| Compound | Symmetry | System | Theory | Result |
|---|---|---|---|---|
| FrCoFeF<sub>6</sub> | Imma | - | HSE | computed energy band gap 2.46 eV |
| CsYS<sub>2</sub> | R-3m | - | r²SCAN | lowest optical-branch frequency at the BZ center (negative for an imaginary mode) 62.45 cm-1 |
| NaPtBi | P6<sub>3</sub>/mmc | - | DFT-LDA | atomic volume 20.1 Å^3/atom |
| CdZnTe2 | P-4m2 | - | TASK | hole effective mass (harmonic mean over directions) 0.279 m₀; median optical transition energy 5.558 eV |
| LaGa | Pm-3m | - | r²SCAN | colour parameter L* 84; CIELAB red-green coordinate a* -5; color parameter b* 1; CIE 1976 a,b chroma 5 |
| Zr<sub>2</sub>Ag<sub>3</sub> | P4/nmm | - | r²SCAN | atomic volume 19.3 Å^3/atom |
| ZrRh<sub>2</sub>Si<sub>2</sub> | I4/mmm | - | r²SCAN | calculated density 7.71 g cm⁻³; E<sub>hull</sub> (compound itself excluded from the hull) -20 meV per atom; cohesive energy (E<sub>coh</sub>) 6.23 eV atom⁻¹; total DOS at the Fermi energy 0.35 per eV per atom |
| Sr2DyNbO6 | P21/c | Sr on Dy's site, in the growth that favours it most | r2SCAN with HSE06 band edges | defect formation energy at the valence band maximum (q = +1) 1.14 eV; defect formation energy at the valence band maximum (q = 0) 1.68 eV; defect formation energy at the valence band maximum (q = -1) 2.69 eV |
| InSbS<sub>3</sub> | Pnma | - | r2SCAN+rVV10 | second-order elastic constant C<sub>11</sub> 53.0 GPa; second-order elastic constant C<sub>12</sub> 32.4 GPa; second-order elastic constant C<sub>13</sub> 23.5 GPa; second-order elastic constant C<sub>22</sub> 94.2 GPa; second-order elastic constant C<sub>23</sub> 19.4 GPa; second-order elastic constant C<sub>33</sub> 42.0 GPa |
| Ag<sub>2</sub>HfF<sub>7</sub> | C2/c | - | r²SCAN | saturation magnetization 0.098 T |
| NbVCo<sub>2</sub>Sn<sub>2</sub> | Pm | - | r²SCAN | atomic volume 16.7 Å^3/atom |
| Hf3TiC2Sb2 | P3m1 | - | r²SCAN | σ<sub>abs</sub>/V for a small spherical nanoparticle in water at λ = 400–700 nm 18 μm²/μm³; σ<sub>abs</sub>/V for a small spherical nanoparticle in water at λ = 700–1350 nm 5.3 μm²/μm³ |
| LaAu<sub>2</sub>Si<sub>2</sub> | I4/mmm | - | r²SCAN | TCR at 300 K 0.36 % per K; electrical resistivity at 77 K 3.2 micro-ohm cm; lowest 8 nm nanowire resistivity among the three axes at 300 K 34 micro-ohm cm; current-weighted MFP at 300 K 10 nm; τ<sub>Drude</sub> (300 K) 12 fs; electronic thermal conductivity LσT at 300 K (Wiedemann–Franz) 42 W m⁻¹ K⁻¹ |
| Cs<sub>2</sub>CrClBr<sub>5</sub> | I4mm | +2.4% biaxial strain in (001), no Poisson relaxation | GGA-PBEsol | total magnetic moment per atom 0.23 μB/atom |
| Y<sub>6</sub>Ru<sub>2</sub>In (011) surface | Immm | outermost layer half a plane of In, subsurface Y | r²SCAN | work function Φ 3.29 eV |
| NiCu2 | Cmcm | - | r²SCAN | highest zone-center phonon frequency of the computed cell 278.6 cm-1 |
| Rb<sub>4</sub>ClF<sub>3</sub> | Cmmm | - | r2SCAN+rVV10 | Cl-site V<sub>zz</sub> 0.55 ×10²¹ V/m²; electric field gradient asymmetry η at the chlorine nucleus 0.86; absolute value of eQV_zz/h at the chlorine nucleus 1.08 MHz; frequency of the uppermost Cl NQR line 0.604 MHz |
| orthorhombic LaGaO3 | Pnma | La on Ga's site | r2SCAN with HSE06 band edges | full width at half maximum of the emission band at 300 K for electron capture at charge +1 0.74 eV |
| RbH(100) (Fm-3m) on CdSe(110) (F-43m) | - | - | r2SCAN+rVV10 with HSE06 band edges | valence band discontinuity ΔE<sub>v</sub> (positive if higher in RbH) 0.00894 eV; conduction band discontinuity ΔE<sub>c</sub> (positive if higher in RbH) 2.52 eV |
| ScAl<sub>3</sub>N<sub>4</sub> | P3m1 | -2% (0001) biaxial strain | r²SCAN | atomic volume 11.1 Å^3/atom |
| Ti<sub>8</sub>WGa<sub>2</sub> | C2/m | - | r²SCAN | shortest Ti–Ga distance 2.68 Å; NN Ti–Ti separation 2.70 Å; shortest Ti–W distance 2.72 Å |
| C<sub>3</sub>H<sub>3</sub>O<sub>2</sub>N<sub>4</sub>I | P-1 | - | r2SCAN+rVV10 | nitrogen 2p occupation number per atom 2.7; centre of gravity of the occupied N 2p states with respect to the top of the valence band -5.27 eV; iodine 5p occupation number per atom 4.7; centre of gravity of the occupied I 5p states with respect to the top of the valence band -1.63 eV |
| MoCrNiIr | Pmmm | - | r2SCAN+SOC | μ<sub>orb</sub> of Cr (spins ∥ b) 0.022 Bohr magnetons; μ<sub>orb</sub> of Ni (spins ∥ b) 0.014 Bohr magnetons |
| Rb<sub>2</sub>SnBrCl<sub>5</sub> | I4mm | - | r2SCAN+rVV10 | energy offset between the first and second valence bands 0.00 eV |
| PbGe14Si | P3m1 | at 3 GPa | r²SCAN | change in cell volume -3.981 % |
| TlNiVBr<sub>6</sub> | C2 | - | r2SCAN+U+rVV10 | formation energy per atom -0.86 eV atom⁻¹ |
| Ti<sub>3</sub>Cd<sub>2</sub> | R-3m | using the Ti<sub>3</sub>Al<sub>2</sub> cell parameters | GGA-PBEsol | total magnetic moment per atom 0.41 μB/atom |
| neptunium pentachloride (NpCl<sub>5</sub>) | I4/m | 237Np Mössbauer resonance | r2SCAN+rVV10 | neptunium isomer shift referenced to NpAl<sub>2</sub> -24 mm/s |
| BaPtAuBiSb | P2<sub>1</sub>/m | - | r2SCAN+rVV10 | orbital-resolved DOS at E<sub>F</sub> for Ba 5d (eV⁻¹ per Ba atom) 0.24; orbital-resolved DOS at E<sub>F</sub> for Pt 5d (eV⁻¹ per Pt atom) 0.25; orbital-resolved DOS at E<sub>F</sub> for Au 5d (eV⁻¹ per Au atom) 0.093; orbital-resolved DOS at E<sub>F</sub> for Bi 6s (eV⁻¹ per Bi atom) 0.032; orbital-resolved DOS at E<sub>F</sub> for Bi 6p (eV⁻¹ per Bi atom) 0.40; orbital-resolved DOS at E<sub>F</sub> for Sb 5s (eV⁻¹ per Sb atom) 0.027 |
| Sr<sub>3</sub>AuZn | Pmmn | - | r²SCAN | σ<sub>abs</sub>/V for a small spherical nanoparticle in water at λ = 400–700 nm 54 μm²/μm³; σ<sub>abs</sub>/V for a small spherical nanoparticle in water at λ = 700–1350 nm 5.8 μm²/μm³ |
| RePd<sub>5</sub>Pb | P4/mmm | - | PET-OMat-S (machine-learned potential) | isotropic shear modulus μ (Hill approximation) 44.90 GPa; VRH Young's modulus 120.5 GPa; second-order elastic constant C<sub>11</sub> 187.4 GPa; second-order elastic constant C<sub>12</sub> 114.7 GPa; second-order elastic constant C<sub>13</sub> 98.31 GPa; second-order elastic constant C<sub>33</sub> 156.2 GPa |
| Ag<sub>2</sub>GaAlS<sub>4</sub> | I-4 | aluminum antisite on the gallium site (Al<sub>Ga</sub>), growth conditions most conducive to defect formation | r2SCAN with HSE06 band edges | defect formation energy at the valence band maximum (q = 0) -0.03 eV |